Calculations on the (112) surface plane of Sc2Ni3Pt3 (Pmmm, No. 47) (top layer Sc2Ni3Pt3, then Sc2Ni3Pt3) with r²SCAN yield an outward displacement of the outermost Pt atoms relative to the slab centre of -0.04 angstrom, an outward displacement of the outermost Sc atoms relative to the slab centre of 0.10 angstrom and an outward displacement of the outermost Ni atoms relative to the slab centre of -0.11 angstrom.
Calculations on the (110) surface plane of NaCl-type barium monoselenide (top layer half a layer of BaSe, then BaSe) with r²SCAN+rVV10 yield an outward displacement of the outermost Ba atoms relative to the slab centre of -0.20 angstrom and an outward displacement of the outermost Se atoms relative to the slab centre of -0.13 angstrom.
Calculations on the (010) surface plane of β-trilithium tantalate (C2/c, No. 15) (top layer Li3O3, then TaO) with r²SCAN yield an outward displacement of the outermost O atoms relative to the slab centre of 0.06 angstrom.
With r²SCAN, we obtain for the (001) surface of La2Rh5B4 (Fmmm) (ending in half a plane of Rh over La) an outward displacement of the outermost Rh atoms relative to the slab centre of -0.13 angstrom.
With r²SCAN+U, we obtain for the (001) surface plane of BaFe2(P2O7)2 (P-1, No. 2) (top layer O, then PO) an outward displacement of the outermost O atoms relative to the slab centre of 0.09 angstrom.
With r²SCAN, we obtain for the (001) surface of MgIn2O4 (P4122) (ending in half a plane of In over O, MgInO3, In, MgInO3, O, In and MgInO4) an outward displacement of the outermost In atoms relative to the slab centre of -0.86 angstrom.
Calculations on the (331) surface of Rb2SbBr6 (Fm-3m) (ending in 2 Br (out of RbBr3) over RbBr (out of RbBr3) and Sb) with r²SCAN+rVV10 yield an outward displacement of the outermost Br atoms relative to the slab centre of -0.07 angstrom.
With r²SCAN+rVV10, we obtain for the (11-20) surface of MgCd4Te5 (R3m) (ending in MgCd4Te5 over MgCd4Te5) an outward displacement of the outermost Mg atoms relative to the slab centre of -0.58 angstrom and an outward displacement of the outermost Cd atoms relative to the slab centre of -0.59 angstrom.
Calculations on the (100) surface plane of Hf4ZrN5 (I4/m, No. 87) (top layer HfN, then HfN and ZrN) with r²SCAN yield an outward displacement of the outermost N atoms relative to the slab centre of 0.01 angstrom and an outward displacement of the outermost Hf atoms relative to the slab centre of -0.13 angstrom.
Calculations on the (110) surface plane of La3Au3Sb4 (I-43d, No. 220) (top layer half a layer of Sb, then LaAu) with r²SCAN+rVV10 yield an outward displacement of the outermost Sb atoms relative to the slab centre of 0.00 angstrom.
Calculations on the (10-14) surface plane of AgRuO3 (R-3, No. 148) (top layer O, then O and RuO) with r²SCAN yield an outward displacement of the outermost O atoms relative to the slab centre of -0.10 angstrom.
Calculations on the (110) surface plane of Ni5Al3 (Cmmm, No. 65) (top layer half a layer of NiAl, then Ni) with r²SCAN yield an outward displacement of the outermost Ni atoms relative to the slab centre of -0.27 angstrom and an outward displacement of the outermost Al atoms relative to the slab centre of -0.06 angstrom.
With r²SCAN, we obtain for the (100) surface plane of Zr3Al2O (P4132, No. 213) (top layer Zr, then Al) an outward displacement of the outermost Zr atoms relative to the slab centre of -0.10 angstrom.
Calculations on the (10-10) surface of La3Zn3Ge2SbO14 (P321) (ending in O over La) with r²SCAN yield an outward displacement of the outermost O atoms relative to the slab centre of -0.11 angstrom.
With r²SCAN+rVV10, we obtain for the (010) surface plane of beta-K2SO4-type caesium tetrachlorozincate (top layer half a layer of Cl, then Cs2ZnCl2 and 2 Cl) an outward displacement of the outermost Cl atoms relative to the slab centre of -0.12 angstrom.
Calculations on the (10-10) surface plane of Nd2Zn6Ge3 (P-62m, No. 189) (top layer Ge, then Nd) with r²SCAN yield an outward displacement of the outermost Ge atoms relative to the slab centre of 0.06 angstrom.